Simulation summary

intermetallic Mn3MoRu2 (No. 123) / TM (remark: doubtful) / magnetic moment 1.2 μB/atom
Bi8FeSb3S16Br4 (No. 2) / r2SCAN+rVV10 / magnetic moment 0.0 μB/atom
Tl2MoI2Cl4 (C2/m) / r2SCAN+U+rVV10 / magnetic moment 0.0 μB/atom
ScMoSbO6 (No. 65) / r2SCAN+rVV10 (remark: the magnetic order is undecided) / magnetic moment 0.0 μB/atom
HfV2MoO6 (R3) / r2SCAN+U / magnetic moment 0.0 μB/atom
titanium manganese cobalt boride (Ti2MnCo5B2) (No. 127) / r2SCAN / magnetic moment 0.5 μB/atom
strontium titanium oxide (Sr2Ti2O5) (No. 74) / r2SCAN / magnetic moment 0.1 μB/atom
calcium bismuth nickel oxide (CaBiNiO5) (No. 14) / r2SCAN+U / magnetic moment 0.0 μB/atom
ruthenium cobalt lead oxide (RuCoPbO6) (No. 149), at 6 GPa / LDA+U / magnetic moment 0.1 μB/atom
Li3SnB5O10 (No. 2) / r2SCAN / magnetic moment 0.0 μB/atom
intermetallic Ir4Mn (No. 12), at 2 GPa / PBEsol+SOC / magnetic moment 0.0 μB/atom
intermetallic AuZn2 (No. 62) / r2SCAN / magnetic moment 0.0 μB/atom